Q: What does DFT (r2SCAN) give for YAg₃Se₃ in P-31m?
A: The unit-cell volume (Z = 2) is 331.7 Å³.

Q: What does MACE-MPA-0 (machine-learned potential) give for ZrV2Al2 in P4/mbm?
A: The unit-cell volume is 164.4 Å³, the number of formula units Z is 2 and the volume per atom is 16.44 Å³.

Q: What does DFT (r2SCAN) give for BaTi₂TeO₈ in C2/m?
A: The unit-cell volume (24 atoms) is 384.5 Å³.

Q: What does DFT (r2SCAN) give for K₂TbTmO₄ in P2/m?
A: The unit-cell volume (8 atoms) is 126.2 Å³ and the volume per atom is 15.78 Å³.

Q: What does SevenNet-l3i5 (machine-learned potential) give for Sn₂CoTaO₆ in Fm-3m?
A: The unit-cell volume (Z = 4) is 504.7 Å³.

Q: What does r2SCAN+rVV10 give for SrPbGeS₄ in P2₁/m?
A: The unit-cell volume (Z = 2) is 345.1 Å³.

Task: estimate the MACE-MPA-0 (machine-learned potential) result for TiNbMoSi₆ in P2.
Answer: unit-cell volume 126.7 Å³ and number of atoms in the cell 9

Q: What does r2SCAN+rVV10 give for GaHfSbO₆ in P2₁2₁2₁?
A: The unit-cell volume (Z = 4) is 400.0 Å³.